Computed values

## V$_{2}$OF$_{5}$ in P1
r2SCAN+U results
C$_{V}$,m at 50 K: 21.6 J/(mol K)
C$_{V}$,m at 100 K: 67.2 J/(mol K)
C$_{V}$,m at 200 K: 130.4 J/(mol K)
C$_{V}$,m at 298 K: 160.0 J/(mol K)
C$_{V}$,m at 600 K: 187.2 J/(mol K)
C$_{V}$,m at 1000 K: 195.2 J/(mol K)

## LaCrGe$_{3}$ in P6$_{3}$/mmc
r²SCAN results
C$_{V}$,m at 50 K: 38.5 J/(mol K)
C$_{V}$,m at 100 K: 83.5 J/(mol K)
C$_{V}$,m at 200 K: 111.5 J/(mol K)
C$_{V}$,m at 298 K: 118.5 J/(mol K)
C$_{V}$,m at 600 K: 123.0 J/(mol K)
C$_{V}$,m at 1000 K: 124.0 J/(mol K)

## YCrW2O8 in P2/c
r2SCAN+U results
C$_{V}$,m at 50 K: 29 J/(mol K)
C$_{V}$,m at 100 K: 85 J/(mol K)
C$_{V}$,m at 200 K: 175 J/(mol K)
C$_{V}$,m at 298 K: 224 J/(mol K)
C$_{V}$,m at 600 K: 276 J/(mol K)
C$_{V}$,m at 1000 K: 290 J/(mol K)

## YBiOS$_{2}$ in P4/nmm
r2SCAN+rVV10 results
C$_{V}$,m at 50 K: 34.5 J/(mol K)
C$_{V}$,m at 100 K: 69.0 J/(mol K)
C$_{V}$,m at 200 K: 100.0 J/(mol K)
C$_{V}$,m at 298 K: 111.5 J/(mol K)
C$_{V}$,m at 600 K: 121.0 J/(mol K)
C$_{V}$,m at 1000 K: 123.5 J/(mol K)